Q: What does HSE06 + spin-orbit coupling give for n-type conduction in cristobalite-type boron arsenate?
A: The highest power factor normalised by the relaxation time at 300 K is 3.2 ×10¹⁰ W/(m K² s), the highest power factor normalised by the relaxation time at 600 K is 8.7 ×10¹⁰ W/(m K² s) and the highest power factor normalised by the relaxation time at 900 K is 15 ×10¹⁰ W/(m K² s).

Q: What does HSE06 + spin-orbit coupling give for n-type conduction in ZnIn2TeSe3 in P1?
A: The (PF/τ)_max (600 K, abs(S) ≥ 100 μV/K) is 4.2 ×10¹⁰ W/(m K² s) and the (PF/τ)_max (900 K, abs(S) ≥ 100 μV/K) is 8.5 ×10¹⁰ W/(m K² s).

Q: What does r2SCAN + spin-orbit coupling give for n-type conduction in C6H6BrCdNO3 in P-1 (remark: The electrons are so heavy that they may hop rather than move in bands, which the calculation assumes)?
A: The highest power factor normalised by the relaxation time at 300 K is 5.3 ×10¹⁰ W/(m K² s), the highest power factor normalised by the relaxation time at 600 K is 6.0 ×10¹⁰ W/(m K² s) and the highest power factor normalised by the relaxation time at 900 K is 5.6 ×10¹⁰ W/(m K² s).

Task: estimate the HSE06 + spin-orbit coupling result for n-type conduction in Cu2HgGeTe3S in Cm.
Answer: highest power factor normalised by the relaxation time at 300 K 2.4 ×10¹⁰ W/(m K² s), highest power factor normalised by the relaxation time at 600 K 8.8 ×10¹⁰ W/(m K² s) and highest power factor normalised by the relaxation time at 900 K 18 ×10¹⁰ W/(m K² s)

Task: estimate the HSE06 + spin-orbit coupling result for n-type conduction in magnesium indium selenide in R-3m.
Answer: highest power factor normalised by the relaxation time at 300 K 1.5 ×10¹⁰ W/(m K² s), highest power factor normalised by the relaxation time at 600 K 4.1 ×10¹⁰ W/(m K² s) and highest power factor normalised by the relaxation time at 900 K 7.3 ×10¹⁰ W/(m K² s)

Q: What does r2SCAN + spin-orbit coupling give for n-type conduction in Mg3Te2Se in Cc?
A: The (PF/τ)_max (300 K, abs(S) ≥ 100 μV/K) is 1.9 ×10¹⁰ W/(m K² s) and the (PF/τ)_max (600 K, abs(S) ≥ 100 μV/K) is 25 ×10¹⁰ W/(m K² s).

Q: What does r2SCAN + spin-orbit coupling give for n-type conduction in BiAlTeO6 in P-31c?
A: The highest power factor normalised by the relaxation time at 300 K is 6.4 ×10¹⁰ W/(m K² s), the highest power factor normalised by the relaxation time at 600 K is 17 ×10¹⁰ W/(m K² s) and the highest power factor normalised by the relaxation time at 900 K is 24 ×10¹⁰ W/(m K² s).

Q: What does r2SCAN + spin-orbit coupling give for mobile holes (h⁺) in La2Ag2O2TeSe in P4mm?
A: The highest power factor normalised by the relaxation time at 300 K is 5.2 ×10¹⁰ W/(m K² s), the highest power factor normalised by the relaxation time at 600 K is 20 ×10¹⁰ W/(m K² s) and the highest power factor normalised by the relaxation time at 900 K is 36 ×10¹⁰ W/(m K² s).